Computed values

| crystal | symmetry | functional | result |
|---|---|---|---|
| CuInXeBr4 | R3c | r²SCAN+rVV10 | volume of the conventional unit cell (hexagonal axes, Z = 18) 4400 Å³; volume per atom 34.92 Å³ |
| orthorhombic Sn2ZnO3 | Pmn2_1 | rVV10 | volume of the conventional unit cell 232.9 Å³; number of formula units Z 2 |
| ScAlC | P4/nmm | r2SCAN meta-GGA | volume of the conventional unit cell (Z = 2) 85.02 Å³; volume per atom 14.17 Å³ |
| tetragonal Na2SrSiO4 | I-42m | HSE06 hybrid DFT | volume of the conventional unit cell (Z = 2) 210.2 Å³ |
| Tm2Co2Tl | Pmc21 | GGA-PBE | volume of the conventional unit cell (10 atoms) 195.6 Å³; volume per atom 19.56 Å³ |
| tetragonal LaWN2 | P4/mmm | vdW-DF-C09 | volume of the conventional unit cell (4 atoms) 56.57 Å³; volume per atom 14.14 Å³ |
| tetragonal Ga7As6P | I-4m2 | r2SCAN meta-GGA | volume of the conventional unit cell (Z = 2) 626.4 Å³; volume per atom 22.37 Å³ |
| trigonal ZrMo3Se6Te2 | P3m1 | r²SCAN+rVV10 | volume of the conventional unit cell 274.0 Å³; number of atoms in the cell 12 |
| tetragonal AlSc2GaN4 | I4/mmm | SevenNet-l3i5 (machine-learned potential) | volume of the conventional unit cell 168.3 Å³; number of formula units Z 2 |
| cubic ordered RbMg0.5Zn0.5H3 | Fm-3m | GGA-PBEsol | volume of the conventional unit cell 504.3 Å³; number of atoms in the cell 40 |
| cubic BaTiS3 | Pm-3m | HSE06 hybrid DFT | volume of the conventional unit cell (5 atoms) 110.2 Å³; volume per atom 22.04 Å³ |
| HfTi3Br10I2 | Cm | rVV10 | volume of the conventional unit cell 973.9 Å³; number of formula units Z 2 |